First-principles data

Y4N2Te3 [No. 14]
functional: r2SCAN+rVV10 shifted to the HSE06 gap
calculated energy difference ΔE (absorption onset minus band gap): 0.35 eV
direct absorption onset at α = 10 μm⁻¹: 3.05 eV
coefficient of direct absorption for 589 nm light: 0.00 per μm
theoretical maximum power conversion efficiency of a 0.5 μm thick solar cell from direct absorption: 9.2 %

C30H24N4 [P-1]
functional: r2SCAN+rVV10 shifted to the HSE06 gap
calculated energy difference ΔE (absorption onset minus band gap): 0.01 eV
direct absorption onset at α = 10 μm⁻¹: 2.85 eV
coefficient of direct absorption for 589 nm light: 0.00 per μm
theoretical maximum power conversion efficiency of a 0.5 μm thick solar cell from direct absorption: 6.5 %

K3Sc2CrSe6 [C2/m]
functional: r2SCAN+rVV10 shifted to the HSE06 gap
calculated energy difference ΔE (absorption onset minus band gap): 0.17 eV
coefficient of direct absorption for 589 nm light: 0.00 per μm
theoretical maximum power conversion efficiency of a 0.5 μm thick solar cell from direct absorption: 17.5 %

ordered RbZnAs0.5P0.5 [No. 187]
functional: r2SCAN+rVV10 shifted to the HSE06 gap
calculated energy difference ΔE (absorption onset minus band gap): 0.06 eV
direct absorption onset at α = 10 μm⁻¹: 2.32 eV
coefficient of direct absorption for 589 nm light: 6.3 per μm
theoretical maximum power conversion efficiency of a 0.5 μm thick solar cell from direct absorption: 29.6 %

AgLa3SiTe7 [No. 173]
functional: r2SCAN+rVV10 shifted to the HSE06 gap
calculated energy difference ΔE (absorption onset minus band gap): 0.36 eV
direct absorption onset at α = 10 μm⁻¹: 2.39 eV
coefficient of direct absorption for 589 nm light: 2.2 per μm
theoretical maximum power conversion efficiency of a 0.5 μm thick solar cell from direct absorption: 18.9 %

Ru4Ti3Ba2O18 [No. 14]
functional: r2SCAN shifted to the HSE06 gap
calculated energy difference ΔE (absorption onset minus band gap): 0.08 eV
direct absorption onset at α = 10 μm⁻¹: 2.44 eV
coefficient of direct absorption for 589 nm light: 2.4 per μm
theoretical maximum power conversion efficiency of a 0.5 μm thick solar cell from direct absorption: 23.9 %

Li2ScNpTe4 [P2/m]
functional: r2SCAN+rVV10 shifted to the HSE06 gap
calculated energy difference ΔE (absorption onset minus band gap): 0.08 eV
direct absorption onset at α = 10 μm⁻¹: 1.74 eV
coefficient of direct absorption for 589 nm light: 17 per μm
theoretical maximum power conversion efficiency of a 0.5 μm thick solar cell from direct absorption: 25.4 %

TlPu2O6 [P-31m]
functional: r2SCAN shifted to the HSE06 gap
calculated energy difference ΔE (absorption onset minus band gap): 0.54 eV
direct absorption onset at α = 10 μm⁻¹: 2.04 eV
coefficient of direct absorption for 589 nm light: 20 per μm
theoretical maximum power conversion efficiency of a 0.5 μm thick solar cell from direct absorption: 16.2 %

Al2BePo4 [No. 82]
functional: r2SCAN+rVV10 shifted to the HSE06 gap
calculated energy difference ΔE (absorption onset minus band gap): 0.06 eV
direct absorption onset at α = 10 μm⁻¹: 2.54 eV
coefficient of direct absorption for 589 nm light: 3.5 per μm
theoretical maximum power conversion efficiency of a 0.5 μm thick solar cell from direct absorption: 27.6 %

C11H10MoNO4Pt [No. 2]
functional: r2SCAN+rVV10 shifted to the HSE06 gap
calculated energy difference ΔE (absorption onset minus band gap): 0.02 eV
direct absorption onset at α = 10 μm⁻¹: 2.55 eV
coefficient of direct absorption for 589 nm light: 0.00 per μm
theoretical maximum power conversion efficiency of a 0.5 μm thick solar cell from direct absorption: 12.8 %

CeK2I2Cl4 [No. 12]
functional: r2SCAN+rVV10 shifted to the HSE06 gap
calculated energy difference ΔE (absorption onset minus band gap): 0.27 eV
direct absorption onset at α = 10 μm⁻¹: 2.54 eV
coefficient of direct absorption for 589 nm light: 0.00 per μm
theoretical maximum power conversion efficiency of a 0.5 μm thick solar cell from direct absorption: 11.8 %

MoW2Te4Se2 [No. 156]
functional: r2SCAN+rVV10 shifted to the HSE06 gap
calculated energy difference ΔE (absorption onset minus band gap): 0.71 eV
direct absorption onset at α = 10 μm⁻¹: 1.74 eV
coefficient of direct absorption for 589 nm light: 29 per μm
theoretical maximum power conversion efficiency of a 0.5 μm thick solar cell from direct absorption: 13.0 %

Sn2PtPdHf2 [No. 6]
functional: r2SCAN shifted to the HSE06 gap
calculated energy difference ΔE (absorption onset minus band gap): 1.05 eV
direct absorption onset at α = 10 μm⁻¹: 2.04 eV
coefficient of direct absorption for 589 nm light: 23 per μm
theoretical maximum power conversion efficiency of a 0.5 μm thick solar cell from direct absorption: 9.9 %

Y3GeO7 [No. 20]
functional: r2SCAN shifted to the HSE06 gap
calculated energy difference ΔE (absorption onset minus band gap): 0.13 eV
direct absorption onset at α = 10 μm⁻¹: 2.17 eV
coefficient of direct absorption for 589 nm light: 7.1 per μm
theoretical maximum power conversion efficiency of a 0.5 μm thick solar cell from direct absorption: 26.2 %

MoO3 [No. 7]
functional: r2SCAN+rVV10 shifted to the HSE06 gap
calculated energy difference ΔE (absorption onset minus band gap): 0.92 eV
direct absorption onset at α = 10 μm⁻¹: 3.89 eV
coefficient of direct absorption for 589 nm light: 0.00 per μm
theoretical maximum power conversion efficiency of a 0.5 μm thick solar cell from direct absorption: 3.9 %

BiAgS2 [No. 166]
functional: r2SCAN shifted to the HSE06 gap
calculated energy difference ΔE (absorption onset minus band gap): 0.74 eV
direct absorption onset at α = 10 μm⁻¹: 2.22 eV
coefficient of direct absorption for 589 nm light: 2.1 per μm
theoretical maximum power conversion efficiency of a 0.5 μm thick solar cell from direct absorption: 12.5 %